Calculated properties

With PBEsol, harmonic, we obtain for PtSe$_2$ (No. 227) a PBEsol frequency of the lowest zone-center optical mode (imaginary given as negative) of 68 1/cm, a highest Γ-point phonon frequency without LO-TO splitting (PBEsol) of 225 1/cm, a PBEsol frequency of the softest cell-doubling mode (negative values denote imaginary modes) of 30 1/cm, a most negative imaginary-mode wavenumber calculated with the PBEsol functional (0 if none) of 0 1/cm, an upper edge of the PBEsol phonon spectrum of 227 1/cm and a ⟨ω$_{ph}$⟩ from PBEsol of 164 1/cm.